AlGaSc$_3$ [Cmcm]
functional: r2SCAN meta-GGA
quadrupole coupling size (Al): 1.69 MHz
highest NQR line (Al): 0.507 MHz

Ni$_2$Sn$_2$Zr [P4/nmm]
functional: r2SCAN meta-GGA
plasma frequency: 3.81 eV
rms Fermi velocity: 4.98 ×10⁵ m/s
resistivity times mean free path: 17.5 ×10⁻¹⁶ Ω m²
lowest plasma frequency: 3.52 eV
highest plasma frequency: 3.95 eV
resistivity times mean free path along best axis: 15.6 ×10⁻¹⁶ Ω m²

ordered Rb$_2$AgSb$_{0.5}$P$_{0.5}$ [Amm2]
functional: HSE06 hybrid DFT
calculated least direct gap: 1.83 eV
calculated band gap with spin-orbit coupling: 1.80 eV
calculated least direct gap with spin-orbit coupling: 1.80 eV

Ni (111) in contact with WO$_3$ (001)
functional: r²SCAN+rVV10
spacing: 1.37 Å

HfMn$_2$O$_8$W [Cmmm]
functional: HSE06 hybrid DFT
sizes of the largest moments within atomic spheres (Mn): 3.35 μB

Ga$_9$ScY$_2$ [P4/mmm]
functional: r2SCAN meta-GGA
permittivity at 633 nm (ε1): -12
permittivity at 633 nm (ε2): 36

Sn$_2$Sr$_8$Zn [C2/m], Mössbauer signal from 119Sn nuclei
functional: r2SCAN meta-GGA
isomer shift against CaSnO3 or SnO2 (Sn): 1.88 mm/s
field gradient's asymmetry (Sn): 0.91

Fe$_6$Sn$_6$Y [P6/mmm]
functional: r2SCAN meta-GGA
states at the Fermi level: 0.43 per eV per atom

Ba$_2$CrO$_6$W [I4/mmm], for T = 300 K
functional: r²SCAN+U
median free path (heat carriers): 17 nm
median speed (heat carriers): 2.8 km/s
median lifetime (heat carriers): 6.8 ps

InS$_3$Si [P$\bar{3}$1m], [1$\bar{1}$00] axis strained uniaxially by +1%
functional: rev-vdW-DF2
volume: 22.1 Å³ per atom

Ge$_2$NbO$_8$Zr [Immm], at p = 5 GPa
functional: r2SCAN meta-GGA
density of states within about 0.4 eV of the Fermi level: 0.138 states/eV per atom

Bi$_3$Sn [R$\bar{3}$m]
functional: r²SCAN+rVV10
mean Bader basin volume (Sn): 30.7 Å³
mean Bader basin volume (Bi): 34.3 Å³

PrZn$_2$ [Imma]
functional: r2SCAN meta-GGA
mean phonon frequency (Pr): 88 cm-1
mean phonon frequency (Zn): 125 cm-1

Sc2SbTe [P4/mmm]
functional: r²SCAN+rVV10
density: 5.61 g/cm³
energy above competing phases: 40 meV/atom
cohesive energy: 4.68 eV/atom
states at Fermi level: 0.47 per eV per atom

Ag$_2$FeNi$_8$ [C2/m]
functional: DFT (PBEsol)
volume: 11.6 Å³ per atom

La2PdGe2 [C2/m], (010) surface, 4.4 Å film
functional: vdW-DF3-opt1
work function: 2.86 eV